| Formula | Space group | System | Theory | Paramagnet's gap by DMFT on the frontier bands [eV] | Paramagnet's lasting local moment along one axis by DMFT on the frontier bands [μB] |
|---|---|---|---|---|---|
| RhLi₂O₃ | C2/m, monoclinic | u: 2.2, j: 0.19, bands: r2scan, kelvin: 600 | r²SCAN+DMFT on the frontier bands at 600 K with U = 2.2 eV and J = 0.19 eV, paramagnetic | 0.0 | 0.8 |